* B4 Cr1 Er1 [Pbam]: r2SCAN meta-GGA bulk modulus B 211 GPa
* Co1 Ga1 La2 O6 [R3̄]: r²SCAN+U bulk modulus B 195 GPa